When Bi2Al4O9 [Pbam] (-1% uniaxial strain along [010]) is calculated with DFT-PBE, the electron effective mass m* is 0.59 m₀.